Calculated properties

* wolframite-type InTaO₄, Ta_In center: r²SCAN with HSE06 band edges emission FWHM at 300 K for hole capture in charge state +1 0.52 eV
* monoclinic Ca₂LaInS₄ (P2/m, monoclinic), biaxial ε∥ = -1.2%, (001) plane: PBEsol strain-induced change in total energy 1.705 meV atom⁻¹, average in-plane stress (tensile positive) -0.883 GPa